VTiC2 (R-3m, rhombohedral) by DFT-r2SCAN → worst-axis ρ0λ 10.8 ×10⁻¹⁶ Ω m²
La2Au3Si (Fmmm) by DFT-r2SCAN → worst-axis ρ0λ 27.8 ×10⁻¹⁶ Ω m²